Computed values

Cu2BeSiS4 [Pmn21]; DFT (PBE); net moment 0.00 μB/formula unit